formula & symmetry & method & result \\
\hline
AgZnGa & P3m1 & DFT (r2SCAN) & formation energy 0.0 eV/atom \\
V4Cr3Fe & P4/mmm, No. 123 & DFT (r2SCAN) & site moments (V) -1.22 μB; site moments (Fe) 1.97 μB \\